Simulation summary

DFT (r2SCAN) run on Mg5CdO6 (Amm2) finished: volume of the unit cell (24 atoms) = 283.1 Å³
r2SCAN+rVV10 run on Ba1 Ga1 Ir1 Sr1 (No. 160) finished: unit cell volume (hexagonal axes, Z = 3) = 411.2 Å³
r2SCAN+rVV10 run on In6SnBi2 (Amm2) finished: unit cell volume = 521.3 Å³, number of atoms in the cell = 18
DFT (r2SCAN) run on Mo1 O6 Sr2 Ta1 (No. 11) finished: cell volume = 259.6 Å³, number of formula units Z = 2, volume per atom = 12.98 Å³